Calculated properties

r2SCAN+rVV10 predicts that RbKNbCl₆ (rubidium potassium niobium chloride) [P3̄1c] has a valence band edge splitting ΔEv between spin channels of 2.48 eV and an energy separation between the spin-up and spin-down conduction band minima of 0.44 eV.

r2SCAN+U predicts that FeScIrO₆ (iron scandium iridium oxide) [P3̄1c] has a valence band edge splitting ΔEv between spin channels of 0.59 eV and an energy separation between the spin-up and spin-down conduction band minima of 1.45 eV.

r2SCAN+U predicts that MgFe₂NbO₆ (magnesium iron niobium oxide) [P1] has a valence band edge splitting ΔEv between spin channels of 1.03 eV and an energy separation between the spin-up and spin-down conduction band minima of 0.84 eV.

DFT-r2SCAN gives AmCm3V4O16 [C222] a valence band edge splitting ΔEv between spin channels of 1.31 eV and an energy separation between the spin-up and spin-down conduction band minima of 0.71 eV.